Simulation summary

CaGeSi (I41md)
functional: PBEsol
magnetic moment per formula unit: 0.00 μB

La2Lu3Pd2Ag2 (I4/mmm)
functional: r2SCAN
magnetic moment per formula unit: 0.00 μB

NiHfNb2O8 (P2)
functional: PBE+U
remark: another spin order may be lower
magnetic moment per formula unit: 2.00 μB

YCdGa (P63mc)
functional: r2SCAN
magnetic moment per formula unit: 0.00 μB

HgWSe2 (P-6m2)
functional: r2SCAN+rVV10
magnetic moment per formula unit: 0.00 μB

SnTa2WS6 (P6322)
functional: r2SCAN+rVV10
magnetic moment per formula unit: 0.00 μB

H8Co3P2O12 (P21/c)
functional: PBEsol
remark: another spin order may be lower
magnetic moment per formula unit: 9.0 μB

CoTiSe (R3m)
functional: r2SCAN
remark: the magnetic order is undecided
magnetic moment per formula unit: 0.00 μB

TiVCo2Sb2 (P-4m2)
functional: r2SCAN+rVV10
remark: another spin order may be lower
magnetic moment per formula unit: 1.00 μB

Pd4In3 (R-3)
functional: r2SCAN
magnetic moment per formula unit: 0.00 μB

CaV3O6 (C2)
functional: r2SCAN+U
magnetic moment per formula unit: 0.00 μB

CoC4N2H4Cl2 (Cmmm)
functional: HISS
remark: other calculations of this phase find no net moment
magnetic moment per formula unit: 1.00 μB